DFT results

Q: What does r2SCAN give for tetragonal Ba2InGa4Ge3 (space group #115)?
A: The G-modulus is 22.2 GPa, the elastic modulus (E) is 58.2 GPa, the lateral contraction ratio ν is 0.31, the theoretical density is 6.16 g cm⁻³, the bulk modulus is 51.9 GPa and the universal anisotropy factor AU is 2.0.

Task: estimate the r2SCAN result for monoclinic Mg3Hf2ZrN6 (space group #12).
Answer: G-modulus 140 GPa, elastic modulus (E) 339 GPa, lateral contraction ratio ν 0.21, theoretical density 7.41 g cm⁻³, bulk modulus 193 GPa and universal anisotropy factor AU 0.71

Q: What does r2SCAN give for tetragonal Zr2TaSi2 (space group #127)?
A: The G-modulus is 116 GPa and the elastic modulus (E) is 282 GPa.

Q: What does PBEsol give for cubic KBaScWO6 (space group #216)?
A: The G-modulus is 96 GPa and the elastic modulus (E) is 240 GPa.

Task: estimate the r²SCAN+rVV10 result for tetragonal Zn6Mn2As2Te5 (space group #137).
Answer: G-modulus 27 GPa and elastic modulus (E) 71 GPa

Task: estimate the r2SCAN result for tetragonal Mg2TiAl5 (space group #139).
Answer: G-modulus 47.1 GPa, elastic modulus (E) 119 GPa, lateral contraction ratio ν 0.26, theoretical density 2.83 g cm⁻³, bulk modulus 83.9 GPa and universal anisotropy factor AU 0.73

Task: estimate the r2SCAN result for triclinic BaCuF6 (space group #2).
Answer: G-modulus 21.0 GPa, elastic modulus (E) 54.6 GPa, lateral contraction ratio ν 0.30, theoretical density 4.86 g cm⁻³, bulk modulus 44.4 GPa and universal anisotropy factor AU 1.9

Task: estimate the r2SCAN result for tetragonal Y4CoIn3 (space group #123).
Answer: G-modulus 35.8 GPa, elastic modulus (E) 90.8 GPa, lateral contraction ratio ν 0.27, theoretical density 6.35 g cm⁻³, bulk modulus 65.1 GPa and universal anisotropy factor AU 0.88

Q: What does r2SCAN give for tetragonal Co4RhIr (space group #123)?
A: The G-modulus is 90 GPa.

Q: What does r2SCAN give for Ge3O4 (space group Pbam)?
A: The G-modulus is 34.0 GPa, the elastic modulus (E) is 88.9 GPa, the lateral contraction ratio ν is 0.31, the theoretical density is 5.17 g cm⁻³, the bulk modulus is 62.4 GPa and the universal anisotropy factor AU is 5.6.

Q: What does r²SCAN+rVV10 give for chalcopyrite LiGaTe2?
A: The G-modulus is 14.3 GPa, the elastic modulus (E) is 37.3 GPa, the lateral contraction ratio ν is 0.30, the theoretical density is 4.67 g cm⁻³, the bulk modulus is 31.3 GPa and the universal anisotropy factor AU is 0.99.

Task: estimate the r²SCAN+rVV10 result for tetragonal Ba4Ga4SnSe12 (space group #114).
Answer: G-modulus 17.3 GPa, elastic modulus (E) 44.7 GPa, lateral contraction ratio ν 0.30, theoretical density 5.20 g cm⁻³, bulk modulus 36.4 GPa and universal anisotropy factor AU 0.58
In experiments on it, the density is 5.221 g/cm³ (tetragonal, calculated from X-ray cell).